| Compound | Space group | Method | Remark | Result |
|---|---|---|---|---|
| Hf3CrN4 | C2/m, no. 12 | MACE-MPA-0 (machine-learned potential) | without LO-TO splitting | highest phonon wavenumber at q = 0 (without LO–TO splitting) 511 cm⁻¹ |
| NaBiZn2Te4 | P-3m1, no. 164 | r²SCAN | - | r2SCAN electronic dielectric constant 10.07 |